[r2SCAN] strontium orthotitanate (Sr2TiO4) [P21/c, monoclinic]: vibrational entropy (50 K) = 13.3 J/(mol K), vibrational entropy (100 K) = 49.0 J/(mol K), vibrational entropy (200 K) = 116.2 J/(mol K), vibrational entropy (298 K) = 168.0 J/(mol K), vibrational entropy (600 K) = 275.8 J/(mol K), vibrational entropy (1000 K) = 361.2 J/(mol K); vs expt.: Sr2TiO4 (I4/mmm): standard entropy = 163.72 J/(mol K) (298 K)
[PBEsol+DMFT] GaZnTiZr [F222, orthorhombic]: electronic heat capacity coefficient γ = 8.880 mJ/(mol K²)
[r2SCAN+U] neodymium orthoferrite (NdFeO3): isochoric heat capacity (50 K) = 15.0 J/(mol K), isochoric heat capacity (100 K) = 41.5 J/(mol K), isochoric heat capacity (200 K) = 81.5 J/(mol K), isochoric heat capacity (298 K) = 100.5 J/(mol K), isochoric heat capacity (600 K) = 117.5 J/(mol K), isochoric heat capacity (1000 K) = 122.0 J/(mol K)
[r2SCAN+rVV10] ReAg2RbBr8 [P-1, triclinic]: energy above hull = 49 meV/atom, cohesive energy = 2.90 eV/atom, states at Fermi level = 0.22 per eV per atom, unenhanced Sommerfeld coefficient = 6.2 mJ/(mol K²), density = 5.35 g/cm³, formation energy with spin-orbit coupling = -0.644 eV/atom
[r2SCAN] Sn2RhSr [Cmcm, orthorhombic]: energy above hull = 0.0 meV/atom, cohesive energy = 4.12 eV/atom, states at Fermi level = 0.49 per eV per atom, unenhanced Sommerfeld coefficient = 4.60 mJ/(mol K²), density = 6.90 g/cm³, formation energy with spin-orbit coupling = -0.680 eV/atom
[r2SCAN] SnSrS3 [Cmcm, orthorhombic]: vibrational entropy (50 K) = 16.0 J/(mol K), vibrational entropy (100 K) = 52.5 J/(mol K), vibrational entropy (200 K) = 116.0 J/(mol K), vibrational entropy (298 K) = 160.5 J/(mol K), vibrational entropy (600 K) = 244.5 J/(mol K), vibrational entropy (1000 K) = 307.5 J/(mol K)
[r2SCAN] TiSiSb [P4/nmm]: energy above hull = 51 meV/atom, cohesive energy = 4.44 eV/atom, states at Fermi level = 0.42 per eV per atom, unenhanced Sommerfeld coefficient = 3.00 mJ/(mol K²), density = 6.10 g/cm³, formation energy with spin-orbit coupling = -0.478 eV/atom
[r2SCAN+rVV10] Ag2CdSnSeS3 [Cm]: vibrational entropy (50 K) = 72.8 J/(mol K), vibrational entropy (100 K) = 145.6 J/(mol K), vibrational entropy (200 K) = 252.0 J/(mol K), vibrational entropy (298 K) = 324.8 J/(mol K), vibrational entropy (600 K) = 459.2 J/(mol K), vibrational entropy (1000 K) = 560.0 J/(mol K)
[r2SCAN] trizinc diantimonide (Zn3Sb2) [P-421m, tetragonal]: energy above hull = 10 meV/atom, cohesive energy = 1.95 eV/atom, states at Fermi level = 0.05 per eV per atom, unenhanced Sommerfeld coefficient = 0.55 mJ/(mol K²), density = 6.27 g/cm³, formation energy with spin-orbit coupling = -0.049 eV/atom; vs expt.: Zn3Sb2 (orthorhombic): density = 6.33 g/cm³; Zn3Sb2 (phase not stated): formation enthalpy = -30.5 kJ/mol (298 K)
[r2SCAN] RhF3 [R-3c]: vibrational entropy (50 K) = 4.4 J/(mol K), vibrational entropy (100 K) = 18.0 J/(mol K), vibrational entropy (200 K) = 50.8 J/(mol K), vibrational entropy (298 K) = 79.2 J/(mol K), vibrational entropy (600 K) = 140.0 J/(mol K), vibrational entropy (1000 K) = 189.2 J/(mol K)
[r2SCAN] Sc2Zr3Sb3 [P63/mcm]: energy above hull = 77 meV/atom, cohesive energy = 4.90 eV/atom, states at Fermi level = 0.81 per eV per atom, unenhanced Sommerfeld coefficient = 15.28 mJ/(mol K²), density = 6.78 g/cm³, formation energy with spin-orbit coupling = -0.806 eV/atom
[r2SCAN+rVV10] Ti2PS2 [R-3m, rhombohedral]: energy above hull = 73 meV/atom, cohesive energy = 5.31 eV/atom, states at Fermi level = 0.48 per eV per atom, unenhanced Sommerfeld coefficient = 5.70 mJ/(mol K²), density = 3.57 g/cm³
[PBEsol+DMFT] CaRhFeAsP [Imm2], +2.25% shear strain between [010] and [001]: electronic heat capacity coefficient γ = 8.140 mJ/(mol K²)
[PBEsol+DMFT] NbNiCo4 [F-43m]: electronic heat capacity coefficient γ = 70.56 mJ/(mol K²)
[r2SCAN] Ir2TiMg [Fm-3m, cubic]: vibrational entropy (50 K) = 8.0 J/(mol K), vibrational entropy (100 K) = 32.0 J/(mol K), vibrational entropy (200 K) = 78.4 J/(mol K), vibrational entropy (298 K) = 112.4 J/(mol K), vibrational entropy (600 K) = 178.4 J/(mol K), vibrational entropy (1000 K) = 228.4 J/(mol K)
[PBEsol+DMFT] AlMo4S8 [I-4m2, tetragonal], (001) surface, 4.8 Å film: electronic heat capacity coefficient γ = 29.84 mJ/(mol K²)